{"formula": "Cl6GeKLi", "sg": "#216", "xc": "r²SCAN", "remark": "doubtful", "reciprocal of the direction-averaged inverse hole effective mass [m_0]": 1.352}
{"formula": "Mg2GaSi", "sg": "Amm2", "xc": "r²SCAN", "4s-projected local density of states at the Fermi level per eV per gallium atom": 0.036, "4p-projected local density of states at the Fermi level per eV per gallium atom": 0.25, "3p-projected local density of states at the Fermi level per eV per silicon atom": 0.21}
{"formula": "Cu3K3S7Th2", "sg": "#63", "xc": "GGA-PBEsol", "ΔHf [eV per atom]": -1.3}
{"formula": "r-boron nitride", "sg": "#160", "xc": "HSE06+BSE", "ground-state direct-exciton binding energy [eV]": 0.858, "EX (lowest bright state) [eV]": 5.188, "index of refraction n at a wavelength of 589 nm accounting for electron-hole attraction": 2.197, "measured": "BN (cubic (zincblende), F-43m): refractive index = 2.117 (at 589 nm, 300 K); BN (hBN, P63/mmc): exciton binding energy = 149 meV (single crystal, optical absorption and cathodoluminescence)"}
{"formula": "Cr2InLuO8", "sg": "#164", "xc": "optB88-vdW", "electron effective mass m* [m_0]": 1.26}
{"formula": "Ba3O9Te2", "sg": "#194", "case": "at a temperature of 600 K", "xc": "r²SCAN", "size of cubic forces relative to harmonic forces in per cent for classical thermal motion": 20, "Γ_4ph as a percentage of Γ_total for heat-carrying phonons": 17, "100 × κC/(κP + κC)": 31}
{"formula": "CaCu2S4Sn", "sg": "#121", "xc": "r²SCAN", "hole effective mass in the ab plane [m_0]": 1.4, "effective hole mass along the crystallographic c axis [m_0]": 0.76}
{"formula": "CsAg2SbSe4", "sg": "I222", "xc": "r²SCAN+rVV10", "hole effective mass along b [m_0]": 0.37, "m*h,a [m_0]": 0.56, "effective hole mass along the crystallographic c axis [m_0]": 0.62}
{"formula": "AgO24P6Ti4", "sg": "#2", "xc": "r²SCAN", "C24 [GPa]": -7.5, "C25 [GPa]": -5.2, "C26 [GPa]": -4.1, "C34 [GPa]": 0.2, "C35 [GPa]": -0.4, "C36 [GPa]": -3.2}
{"formula": "C2SSbY4", "sg": "#187", "xc": "r²SCAN", "Vzz(C) [×10²¹ V/m²]": 0.34, "EFG asymmetry (C)": 0.00, "Vzz(Sb) [×10²¹ V/m²]": -33.8, "EFG asymmetry (Sb)": 0.00, "absolute value of the nuclear quadrupole coupling constant of antimony [MHz]": 444, "max. NQR freq. (Sb) [MHz]": 133}
{"formula": "Br6CeCsLi2", "sg": "#148", "xc": "r²SCAN+U", "Vzz(Cs) [×10²¹ V/m²]": -7.05, "EFG asymmetry (Cs)": 0.00, "absolute value of the nuclear quadrupole coupling constant of cesium [MHz]": 0.585, "max. NQR freq. (Cs) [MHz]": 0.125, "Vzz(Li) [×10²¹ V/m²]": 0.00, "Vzz(Br) [×10²¹ V/m²]": 3.16}
{"formula": "In2CuAu3Sn3", "sg": "P3m1", "case": "(11-20) surface, 9.2 Å film", "xc": "GGA-PBEsol", "vacuum work function [eV]": 4.4}